First-principles data

DFT (r2SCAN) run on tetragonal KSb4F13 [I-4, #82] finished: valence-band hole effective mass within the ab plane = 7.3 mₑ, effective hole mass along the crystallographic c axis = 6.0 mₑ
mBEEF run on Mo2N [Pmmn] finished: near-Fermi-level density of states (DOS, window half-width ≈ 0.2 eV) = 0.342 states/eV per atom
r2SCAN+rVV10 run on monoclinic Hf2ZrS6 [C2/m, #12] finished: 46 component of the elastic stiffness tensor in Voigt notation = 26.9 GPa
hybrid DFT (HSE06) run on triclinic C14H9MnO7 [P-1, #2] finished: calculated band gap = 3.72 eV